Simulation summary

Formula & Space group & Case & Method & Remark & Result \\
\hline
magnesium cadmium zinc sulfide (Mg$_2$Cd$_2$ZnS$_5$) & Cm & - & HSE06 & - & compression modulus 62 GPa \\
Zr-Ru-Rh compound Zr$_3$RuRh$_2$ & P4/mmm & - & r2SCAN & - & mean Bader basin volume V$_{Bader}$ of Zr 13.4 Å^3; mean Bader basin volume V$_{Bader}$ of Ru 21.8 Å^3; mean Bader basin volume V$_{Bader}$ of Rh 21.6 Å^3 \\
scandium magnesium nitride (Sc$_6$Mg$_2$N) & Fm$\bar{3}$m & - & r2SCAN & - & formation energy -0.48 eV per atom \\
Fm-3m NaF(100) on P63/mmc WS2(0001) & - & - & r2SCAN+rVV10 with HSE06 band edges & - & band offset VBM(NaF) − VBM(WS$_2$) -3.29 eV; band offset CBM(NaF) − CBM(WS$_2$) 4.04 eV \\
Ca-Ag-Al compound Ca$_2$Ag$_4$Al$_5$ & Immm & - & r2SCAN & - & Drude plasma frequency 3.87 eV; rms band velocity at the Fermi level 5.97 ×10⁵ m/s; electrical resistivity times electron MFP 21.3 ×10⁻¹⁶ Ω m²; minimum plasma frequency 3.09 eV; highest plasma frequency ω$_p$ in any direction 4.26 eV; product of resistivity and electron mean free path along the most favourable axis 18.4 ×10⁻¹⁶ Ω m² \\
GaSn2Bi & R3m & - & r2SCAN+rVV10 & - & imaginary part of the interband dielectric function at 0.5 eV 170; imaginary part of the interband dielectric function at 0.75 eV 100; imaginary part of the interband dielectric function at 1 eV 54; imaginary part of the interband dielectric function at 1.25 eV 37; imaginary part of the interband dielectric function at 1.5 eV 30; imaginary part of the interband dielectric function at 2 eV 21 \\
Nb$_{0.75}$Hf$_{0.25}$B$_2$ & P6/mmm & configurationally random alloy & r2SCAN & - & energy of mixing 0.2 meV atom⁻¹; Ω (regular solution model) 0.003 eV per shared site; ρ 8.02 g/cc; relative volume deviation from Vegard's law -0.1 % \\
tantalum molybdenum indium carbide (TaMoInC) & P$\bar{6}$m2 & - & PET-MAD-S 1.6 (machine-learned potential) & - & compression modulus 155 GPa \\
Mg-Pt-Ga compound Mg$_2$PtGa$_8$ & P4/mmm & - & r2SCAN & - & average volume per atom 17.7 Å^3/atom \\
Sc4NiPd3 & P4/mmm & - & r2SCAN & - & average volume per atom 17.3 Å^3/atom \\
TiW2O8 & P-3m1 & - & vdW-DF-C09 & doubtful: it includes the strain energy of another functional's geometry & formation energy -2.50 eV per atom \\
copper zinc fluoride (CuZnF$_4$) & C2/c & - & HSE06 & - & calculated energy gap 5.29 eV \\